DFT results

[r²SCAN+rVV10] Hf2Te3 (R-3, no. 148), B_i center: interstitial boron binding energy = -1.58 eV, relaxation volume of one B interstitial = 13.8 Å3, net cell magnetic moment change ΔM for one added B atom = 0.00 μ_B